Calculated properties

ZnBeSi2N4 (I-4), Be on Zn's site, in the growth that favours it most by r2SCAN with HSE06 band edges (remark: further charges may be stable; Its formation energy is below zero at every Fermi level, so either the crystal takes up this defect in bulk, or a competing phase that would limit it isn't listed) → formation energy with the Fermi level at midgap -0.12 eV
Al$_{2}$Ga$_{3}$BAs$_{6}$ (P3m1, No. 156), (0001) biaxial strain, ε = +1.6% by PET-OMAD-S (machine-learned potential) → strain energy 5.101 meV atom⁻¹, mean biaxial stress (tension positive) 2.346 GPa